DFT-r2SCAN run on Mn3K2S4 in P2/c, at 300 K finished: median heat-carrier MFP = 11 nm, median v_g of heat-carrying phonons = 2.2 km s⁻¹, median lifetime of heat-carrying phonons = 4.4 ps